Calculated properties

Al₅Cu₄Ni (P4/mmm, No. 123); PET-OMat-S (machine-learned potential); cell volume 129.5 Å³; number of formula units Z 1; volume per atom 12.95 Å³
VGe₂ (P6₂22, No. 180); r²SCAN; unit cell volume 129.7 Å³; number of atoms in the cell 9; volume per atom 14.41 Å³
AgTiHf (P4/nmm, No. 129); r²SCAN; volume of the unit cell (Z = 2) 112.4 Å³
AlInPAs (Pmm2, No. 25); GGA-PBE; unit cell volume (4 atoms) 99.35 Å³; volume per atom 24.84 Å³
GaCuAgY (F4̄3m, No. 216); r²SCAN; cell volume (16 atoms) 288.7 Å³
Sn₆Co₃Fe₂Mn (P2/m, No. 10); r²SCAN; unit cell volume 216.6 Å³; number of atoms in the cell 12
HgNa₂S₂ (C2/m, No. 12); r²SCAN; conventional cell volume 252.1 Å³; number of atoms in the cell 10
CoCrO₅P (C2/c, No. 15); r²SCAN; unit-cell volume 343.0 Å³; number of atoms in the cell 32
monoclinic WO₂ (P2₁/c, No. 14); r2SCAN+U; conventional cell volume (Z = 4) 135.7 Å³
In₄HgPd (P4/mmm, No. 123); PET-OMat-S (machine-learned potential); unit cell volume 155.3 Å³; number of atoms in the cell 6
In₄BaSi₃ (P4/mmm, No. 123); DFT-LDA; unit-cell volume (8 atoms) 194.3 Å³; volume per atom 24.29 Å³
MoGeC₂ (P3m1, No. 156); PET-OMat-S (machine-learned potential); volume of the conventional unit cell (8 atoms) 100.6 Å³; volume per atom 12.57 Å³